Simulation summary

Sc3ZrO (space group Cm) by r²SCAN → cell volume V (20 atoms) 384.0 Å³
orthorhombic B3AlP3As (space group Pmm2) by PET-MAD-S 1.6 (machine-learned potential) → cell volume V (8 atoms) 112.1 Å³
cubic ZnPtRhMn (space group F-43m) by r²SCAN → cell volume V 224.2 Å³, number of formula units Z 4
orthorhombic TiSc (space group Pbcm) by r²SCAN → cell volume V 171.8 Å³, number of formula units Z 4, volume per atom 21.48 Å³
tetragonal AlMoGe2 (space group P4_2/mnm) by r²SCAN → cell volume V (16 atoms) 300.2 Å³
orthorhombic ordered Hf0.25Zr0.5Ti0.25O2 (space group Amm2) by PBEsol → cell volume V 256.9 Å³, number of atoms in the cell 24
orthorhombic In2B2N3As (space group Pmm2) by HSE06 → cell volume V 110.5 Å³, number of atoms in the cell 8
orthorhombic ordered ScAgAl0.5Ga0.5 (space group Amm2) by PBEsol → cell volume V 216.9 Å³, number of atoms in the cell 12, volume per atom 18.07 Å³
Ti6CO2 (space group P-31m) by HSE06 → cell volume V (Z = 1) 109.6 Å³
orthorhombic Ru2ThY (space group Amm2) by r²SCAN → cell volume V 173.2 Å³, number of atoms in the cell 8
NpOF4 (space group I4/m) by r2SCAN+rVV10 → cell volume V (12 atoms) 172.7 Å³, volume per atom 14.39 Å³
CoAl2Si (space group P212121) by r²SCAN → cell volume V 214.6 Å³, number of formula units Z 4, volume per atom 13.41 Å³